Calculated properties

compound; symmetry; system; theory; result; experiment
monoclinic In₂C₃N₆; No. 12; -; DFT (r2SCAN); atomic volume 14.0 A^3/atom; -
rhombohedral BeNi₂Si₂P; No. 160; -; DFT (r2SCAN); "ρ 4.85 g/cm3; atomization energy per atom 4.68 eV/atom; DOS at the Fermi level 0.173 per eV per atom"; -
half-Heusler CdLiAs; No. 216; -; G₀W₀@r2SCAN; "smallest vertical quasi-particle gap at the G₀W₀ level with an r²SCAN reference 0.68 eV; E_g,dir − E_g (G0W0 on r2SCAN) 0.00 eV"; -
cubic Ca₄SO₃; No. 221; -; PBE0@PBE; calculated band gap E_g 5.33 eV; -
orthorhombic Ti₂O₃F; No. 58; -; r2SCAN+rVV10; "ρ 4.33 g/cm3; formation energy with respect to competing phases -8 meV/atom; atomization energy per atom 6.64 eV/atom; DOS at the Fermi level 0.26 per eV per atom"; Ti2O3F (rutile, P42/mnm): density 4.26 g/cm³ (X-ray density, X-ray cell)
Ge5Si3; P3m1; -; DFT-PBEsol; "cell parameter a 3.934 angstrom; c 12.90 angstrom; ρ 4.297 g/cm3; average distance from each atom to its closest neighbor 2.399 angstrom"; -
trigonal WTiC; No. 156; -; DFT-PBE; "density of states within about 0.2 eV of the Fermi energy 0.328 states/eV per atom; average v_F 2.161 10⁵ m/s"; -
tetragonal calcium bromide iodide; No. 87; -; r2SCAN+rVV10; "ρ 3.40 g/cm3; formation energy with respect to competing phases 20 meV/atom; atomization energy per atom 3.77 eV/atom"; -
triclinic VAlBPO₈; No. 1; -; DFT (r2SCAN); "ρ 2.37 g/cm3; atomization energy per atom 6.04 eV/atom"; -
TiHfCP; P3m1; -; revTPSS; calculated band gap E_g 0.00 eV; -
rhombohedral ScCl₃O₆; No. 155; -; DFT (r2SCAN); formation energy -0.69 eV/atom; -
wurtzite aluminum nitride; -; uniaxially strained by -1.5% along [112̄0]; rSCAN; "strain energy per atom 2.710 meV/atom; longitudinal stress in uniaxial tension (+) or compression (−) -5.531 GPa"; -
K4PtNi; R-3m; -; PET-OMat-S (machine-learned potential); min. optical phonon freq. at Γ (imag. as negative) 36.04 cm⁻¹; -
tetragonal ReFePb₂O₆; No. 139; -; r2SCAN+U; "ρ 9.78 g/cm3; formation energy with respect to competing phases 51 meV/atom; DOS at the Fermi level 0.26 per eV per atom"; -
tetragonal cadmium orthosilicate; No. 121; -; DFT (r2SCAN); magnetic moment per atom 0.00 μB per atom; -
hexagonal PtLaSb; No. 186; -; hybrid DFT (HSE06); formation energy -1.40 eV/atom; -